Q: What does HSE give for tetragonal copper(I) sulfide?
A: The highest zone-centre vibrational wavenumber from HSE06, excluding the LO shift is 312 cm-1, the absolute Raman efficiency of the dominant line in the 150 to 450 cm⁻¹ window at the HSE06 level is 558.4 10⁻⁹ per cm and steradian, the total Raman scattering efficiency in the 150–450 cm⁻¹ range (HSE06, LO modes excluded) is 1170.0 10⁻⁹ per cm and steradian, the area of the dominant Raman band in the 150–450 cm⁻¹ window normalised to the whole-spectrum area, from the HSE06 hybrid functional is 13 % and the Raman shift of the strongest line from 150 to 450 cm⁻¹ calculated with HSE06 is 304 cm-1.

Task: estimate the HSE result for double perovskite MoMnSr2O6 in P21/c.
Answer: highest zone-centre vibrational wavenumber from HSE06, excluding the LO shift 800 cm-1, band strength A of the most intense infrared absorption with the HSE06 hybrid functional 1465 km/mol per formula unit, volume-normalised total infrared band strength at the HSE06 level 97.27 km/mol per Å³, fraction of the total IR intensity in the strongest line (HSE06) 12 % and frequency ω of the mode with the highest IR intensity at the HSE06 level 570 cm-1